Calculated properties

Ac2Mn2As2O3 (I4/mmm); HSE06; calculated gap of one spin 1.51 eV
BaEu2Mn2O7 (Cmcm); HSE06; calculated gap of one spin 4.58 eV
monoclinic Cu3NbNi4O12 (Cm, #8); HSE06; calculated gap of one spin 2.52 eV
monoclinic Mn2Na3PuS6 (C2/m, #12); HSE06; calculated gap of one spin 3.64 eV
tetragonal Cu2IO (I-42d, #122); HSE06; calculated gap of one spin 2.84 eV
tetragonal F8LaNa2Sr (I-4m2, #119); HSE06; calculated gap of one spin 9.47 eV